Mn3CoMoGe3 (P6322) was studied in MACE-MPA-0 (machine-learned potential), where its cell volume equals 229.4 Å³, its number of atoms in the cell equals 16 and its volume per atom equals 14.34 Å³.
Within DFT (PBEsol), InAsAlP3 (P3m1) is found to have a cell volume of 134.6 Å³ and a number of atoms in the cell of 6.
Within DFT (r2SCAN), rhombohedral Sc2Cu2Be15 (R-3m) is found to have a cell volume (hexagonal axes, 57 atoms) of 559.7 Å³.
LaRhGe3 (I4mm) was studied in WC, where its cell volume (Z = 2) equals 197.3 Å³.
cubic PbZrO3 (Pm-3m) was studied in DFT (r2SCAN), where its cell volume equals 71.95 Å³ and its number of formula units Z equals 1.
Within r2SCAN+U, orthorhombic Ce2Br5F2 (Cmmm) is found to have a cell volume of 603.0 Å³ and a number of atoms in the cell of 18.
In2AlBN4 (Cm) was studied in DFT (r2SCAN), where its cell volume equals 184.2 Å³, its number of atoms in the cell equals 16 and its volume per atom equals 11.51 Å³.
Within PET-OMat-S (machine-learned potential), monoclinic Tl5BiSe4 (C2/m) is found to have a cell volume of 681.8 Å³ and a number of atoms in the cell of 20.